First-principles data

Q: What does r²SCAN+rVV10 give for the cesium silver iodide CsAg<sub>2</sub>I<sub>3</sub> (P2<sub>1</sub>)?
A: The binding energy of a hydrogen-like donor is 77.6 meV, the orbital radius of a hydrogen-like donor is 12.2 Å and the static permittivity that screens a point charge is 8.2.